formula  symmetry  functional  cell volume V (Z = 2) [Å³]  volume per atom [Å³]
LaMnF7  P21  PBE+U  282.2  15.68